At the PBEsol level, orthorhombic Mo₇CrN₈ (space group #25) shows a cell volume (16 atoms) of 153.4 Å³.